DFT results

Mo8 Ti1 (space group C2/m) was studied in r²SCAN, where its bulk modulus equals 254 GPa.
Fe3 Nb1 Ni12 (space group P4/mmm) was studied in r²SCAN, where its volume equals 11.2 Å³ per atom.
Within r²SCAN+rVV10, amorphous Si0.869B0.131:H (16 at.% H, ρ = 2.262 g/cm³) (remark: a learned potential made the glass) is found to have a harmonic heat capacity (500 K) of 0.962 J/(g K) and a harmonic heat capacity (600 K) of 0.999 J/(g K).
Al1 Mg1 Zn1 (space group Cmcm) was studied in GGA-PBEsol, where its formation energy equals -0.02 eV per atom.